Compound; Space group; System; Method; Result
ScCrS3; R-3, #148; (0001) surface, outermost layer Sc, subsurface 3 S; r²SCAN; "E − E_VBM of occupied surface states 0.47 eV; average surface stress (f_xx + f_yy)/2 (positive in tension) 1.3 N/m"
La2Si3O9; C2/m, #12; (11-2) surface, outermost layer O, subsurface O and 2 O; r²SCAN; "E − E_VBM of occupied surface states 0.37 eV; depth of empty surface states below the conduction band minimum 0.11 eV; average surface stress (f_xx + f_yy)/2 (positive in tension) 0.7 N/m"